Simulation summary

With r2SCAN with HSE06 band edges, we obtain for the point defect Mg_Al in La4Al2O9 (space group P21/c, #14) (site 4e at 0.15 0.19 0.62) (remark: further charges may be stable) a 300 K emission peak width (FWHM) for capture of a CBM electron by the 0 charge state of 0.70 eV.

Calculations on the point defect Pm_Ni in Cs2Ni3S4 (space group P63/mmc, #194) with r2SCAN+rVV10 with HSE06 band edges yield a full width at half maximum of the emission band at 300 K for hole capture at charge 0 of 0.33 eV.

With r2SCAN+rVV10 with HSE06 band edges, we obtain for the point defect V_S in RbYS2 (space group R-3m, #166) (remark: further charges may be stable) a full width at half maximum of the emission band at 300 K for hole capture at charge +1 of 0.47 eV.

With r2SCAN with HSE06 band edges, we obtain for the point defect H_i in Ge3O4 (space group P42/mbc, #135) a 300 K emission peak width (FWHM) for capture of a CBM electron by the 0 charge state of 0.66 eV.

Calculations on V on Mo's site in Y2MoO3(SeO3)3 (space group P-1) with r2SCAN with HSE06 band edges yield a 300 K emission peak width (FWHM) for capture of a CBM electron by the 0 charge state of 0.63 eV.

Calculations on the point defect V_K in KTP-type potassium germanyl phosphate (site 4a at 0.11 0.19 0) with r2SCAN with HSE06 band edges (remark: further charges may be stable) yield a 300 K emission peak width (FWHM) for capture of a CBM electron by the 0 charge state of 0.79 eV.

Calculations on Li vacancy in Li4Ca2MgSi2N6 (space group C2/m) with r2SCAN with HSE06 band edges (remark: further charges may be stable) yield a 300 K emission peak width (FWHM) for capture of a CBM electron by the 0 charge state of 0.61 eV.

Calculations on O on S's site in marcasite FeS2 (space group Pnnm) with r2SCAN with HSE06 band edges yield a full width at half maximum of the emission band at 300 K for hole capture at charge -1 of 0.37 eV.

Calculations on Li on Sr's site in Sr2BN2F (space group Pnma) (site 4c at 0.18 0.25 0.52) with r2SCAN with HSE06 band edges (remark: further charges may be stable) yield a 300 K emission peak width (FWHM) for capture of a CBM electron by the 0 charge state of 0.50 eV.

Calculations on the point defect Te_As in BaAs2 (space group Pc, #7) (site 2a at 0.9 0.35 0.71) with r2SCAN+rVV10 with HSE06 band edges yield a full width at half maximum of the emission band at 300 K for hole capture at charge 0 of 0.27 eV.

Calculations on Li on Zn's site in Zn2AlO2N (space group Cmc21) with r2SCAN with HSE06 band edges (remark: further charges may be stable) yield a 300 K emission peak width (FWHM) for capture of a CBM electron by the 0 charge state of 0.59 eV.

With r2SCAN with HSE06 band edges, we obtain for the point defect v_Ag in β-silver metavanadate (space group Cm, #8) (site 2a at 0.3 0 0.91) (remark: further charges may be stable) a 300 K emission peak width (FWHM) for capture of a CBM electron by the 0 charge state of 0.43 eV.

With HSE06 hybrid DFT, we obtain for the point defect N_O in low clinoenstatite magnesium metasilicate (site 4e at 0.39 0.22 0.51) a 300 K emission peak width (FWHM) for capture of a CBM electron by the 0 charge state of 0.85 eV.

Calculations on the point defect C_P in Li4SrP2 (space group R-3m, #166) with r2SCAN with HSE06 band edges yield a full width at half maximum of the emission band at 300 K for hole capture at charge -1 of 0.38 eV.

Calculations on La vacancy in tetragonal LaOF (space group P4/nmm) with r2SCAN with HSE06 band edges yield a 300 K emission peak width (FWHM) for capture of a CBM electron by the -2 charge state of 0.69 eV.